Task: estimate the DFT (r2SCAN) result for RhZnF$_{6}$ (No. 163).
Answer: total magnetic moment per formula unit 0.00 μB

Q: What does r2SCAN+rVV10 give for MnAgCl$_{3}$ (No. 182)?
A: The total magnetic moment per formula unit is 0.00 μB.

Q: What does DFT (r2SCAN) give for Nb$_{6}$O (No. 136)?
A: The magnetic moment is 0.00 μB per formula unit.

Task: estimate the DFT (r2SCAN) result for NiLa$_{2}$SrTe$_{5}$ (No. 1) (remark: the magnetic order is undecided).
Answer: total spin moment per formula unit 1.00 μB

Q: What does DFT-PBEsol give for CoFeSi$_{2}$ (No. 4)?
A: The magnetic moment per formula unit is 1.00 μB.

Task: estimate the DFT (r2SCAN) result for Ba$_{9}$Nb$_{2}$O$_{24}$P$_{4}$ (No. 164).
Answer: magnetic moment per formula unit 0.00 μB

Q: What does DFT (r2SCAN) give for Mn3Co2NiPb6 (Cmmm) (remark: another spin order may be lower)?
A: The total spin moment is 14.82 μB per formula unit.

Task: estimate the r2SCAN+rVV10 result for ZrPu$_{2}$Rb$_{2}$Se$_{6}$ (No. 12).
Answer: net moment 10.00 μB per formula unit

Q: What does DFT (r2SCAN) give for MoHfNa$_{2}$O$_{6}$ (No. 14)?
A: The net magnetic moment is 0.00 μB/formula unit.

Task: estimate the DFT (r2SCAN) result for LiK$_{3}$Sb$_{4}$O$_{12}$ (No. 146).
Answer: total spin moment 0.00 μB per formula unit

Task: estimate the DFT (r2SCAN) result for Mn$_{4}$MgP$_{2}$ (No. 65).
Answer: total spin moment 0.00 μB/formula unit

Task: estimate the DFT (r2SCAN) result for NiV$_{2}$ (No. 140).
Answer: net moment 0.00 μB per formula unit

Q: What does DFT (r2SCAN) give for H2Si4C4O (R-3m)?
A: The net magnetic moment per formula unit is 0.00 μB.

Q: What does r2SCAN+U give for CuCr2O7 (C2)?
A: The magnetic moment per formula unit is 0.00 μB.

Task: estimate the DFT (r2SCAN) result for V$_{2}$BiLaO$_{8}$ (No. 82).
Answer: magnetic moment 0.00 μB per formula unit

Q: What does DFT (r2SCAN) give for Nb2Be3 (Fdd2)?
A: The total magnetic moment is 0.00 μB per formula unit.

Task: estimate the r2SCAN+rVV10 result for EuFrBr$_{3}$ (No. 63).
Answer: net magnetic moment 7.0 μB/formula unit

Q: What does r2SCAN+rVV10 give for WVS2Te2 (P3m1) (remark: another spin order may be lower)?
A: The net moment is 0.89 μB/formula unit.

Q: What does hybrid DFT (HSE06) give for CoLi$_{4}$N$_{2}$ (No. 71) (remark: another spin order may be lower)?
A: The net magnetic moment per formula unit is 3.00 μB.

Q: What does r2SCAN+rVV10 give for RuNbCrSe$_{6}$ (No. 2) (remark: the magnetic order is undecided)?
A: The magnetic moment per formula unit is 2.29 μB.

Task: estimate the DFT (r2SCAN) result for TaCaBO$_{5}$ (No. 15).
Answer: magnetic moment 0.00 μB/formula unit

Task: estimate the DFT-PBE result for Hf6TaCo3C8 (P6/mmm) (remark: another spin order may be lower).
Answer: magnetic moment per formula unit 2.93 μB

Task: estimate the DFT (r2SCAN) result for HfZnN$_{2}$ (No. 122).
Answer: net magnetic moment 0.00 μB/formula unit

Task: estimate the r2SCAN+rVV10 result for Nb$_{2}$ZrCl$_{6}$ (No. 2).
Answer: magnetic moment per formula unit 0.00 μB